Calculated properties

* Ir2 O7 Y2 in Fd3̄m, cubic: r2SCAN volume of the unit cell (Z = 8) 1050 Å³
* C2 La1 Mn1 Ru1 in I4̄m2, tetragonal: r2SCAN volume of the unit cell 139.5 Å³, number of formula units Z 2, volume per atom 13.95 Å³
* Al1 Ca2 N4 in I4/mmm, tetragonal: PBEsol volume of the unit cell 171.8 Å³, number of formula units Z 2, volume per atom 12.27 Å³
* HfMoSi in Pnma: PET-OMat-S (machine-learned potential) volume of the unit cell 199.4 Å³, number of atoms in the cell 12
* Ba2FeZnN in P4/mmm: HSE06 (remark: not the ground state; doubtful) volume of the unit cell 117.9 Å³, number of atoms in the cell 5, volume per atom 23.59 Å³
* Cd2 Hg1 S3 in P3m1, trigonal: r2SCAN volume of the unit cell (Z = 2) 307.2 Å³
* Cu2 Hf1 Rh4 Si1 in P4/mmm, tetragonal: HSEsol+SOC volume of the unit cell 105.9 Å³, number of formula units Z 1
* B20 RhSn: BEEF-vdW volume of the unit cell (Z = 4) 142.9 Å³
* Mg3Zn2Se5 in C2/m: MS0 volume of the unit cell 396.4 Å³, number of atoms in the cell 20
* Ca1 Se1 Te3 Zn3 in R3m, rhombohedral: LDA volume of the unit cell (hexagonal axes) 692.6 Å³, number of atoms in the cell 24
* Ge1 O8 Sn2 Zr1 in Pmm2, orthorhombic: SevenNet-0 (machine-learned potential) volume of the unit cell 138.5 Å³, number of atoms in the cell 12, volume per atom 11.54 Å³
* Na2Y2PoSe3 in R3m: r2SCAN+rVV10 volume of the unit cell (hexagonal axes) 1304 Å³, number of formula units Z 6
* Ca1 N1 Rh1 in P4₂/mmc, tetragonal: r2SCAN-L volume of the unit cell 97.52 Å³, number of atoms in the cell 6
* As1 Cu1 La1 in P6₃/mmc, hexagonal: r2SCAN volume of the unit cell (6 atoms) 128.9 Å³
* As1 Ba2 Br1 in R3̄m, rhombohedral: PBE volume of the unit cell (hexagonal axes) 473.6 Å³, number of atoms in the cell 12
* LiZnBe5BO8 in P-42m: r2SCAN volume of the unit cell 118.7 Å³, number of formula units Z 1
* rocksalt InP in Fm3̄m, cubic: PBEsol volume of the unit cell (Z = 4) 162.5 Å³
* AgCuF6 in R-3: SevenNet-l3i5 (machine-learned potential) volume of the unit cell (hexagonal axes) 365.9 Å³, number of formula units Z 3, volume per atom 15.25 Å³
* Al4 Cu1 Ir2 Ni1 in Cmmm, orthorhombic: r2SCAN+rVV10 volume of the unit cell (16 atoms) 204.9 Å³, volume per atom 12.81 Å³
* Cd2 Hg1 S3 Se1 Zn1 in Pm, monoclinic: r2SCAN volume of the unit cell 198.2 Å³, number of atoms in the cell 8
* Be9 Ga1 Mg2 in P6̄2m, hexagonal: PET-OMAD-S (machine-learned potential) volume of the unit cell (12 atoms) 131.2 Å³
* LaCuNCl in R3m: PBEsol volume of the unit cell (hexagonal axes) 269.8 Å³, number of formula units Z 3
* Mg1 Sr1 Zn5 in I4̄m2, tetragonal: r2SCAN volume of the unit cell (Z = 2) 257.8 Å³
* Ti2AgZn in I4/mmm: r2SCAN volume of the unit cell 128.1 Å³, number of formula units Z 2, volume per atom 16.01 Å³
* ZrCl4 in P2/c: PET-OMat-S+D3(BJ) (machine-learned potential) volume of the unit cell 276.5 Å³, number of formula units Z 2, volume per atom 27.65 Å³
* ordered Sn₀.₂₅Si₀.₅Ge₀.₂₅ in P3m1, trigonal: revTPSS volume of the unit cell 97.56 Å³, number of atoms in the cell 4
* Ir1 Mg2 Ru3 Si2 in P4̄m2, tetragonal: r2SCAN volume of the unit cell (8 atoms) 105.4 Å³
* Zr4Si4As2SeS in Amm2: r2SCAN volume of the unit cell 430.1 Å³, number of atoms in the cell 24
* Ga1 P1 Sr1 in Cmcm, orthorhombic: HSE06 volume of the unit cell (Z = 4) 296.4 Å³
* Pb5 S1 Se2 Te2 in Immm, orthorhombic: r2SCAN volume of the unit cell 621.4 Å³, number of formula units Z 2
* YCo4Sn2Ge4 in I-42m: SevenNet-l3i5 (machine-learned potential) volume of the unit cell 367.6 Å³, number of atoms in the cell 22
* Hg1 Ir1 S4 in P2/m, monoclinic: r2SCAN+D3(BJ)-ATM+SOC volume of the unit cell (Z = 1) 116.0 Å³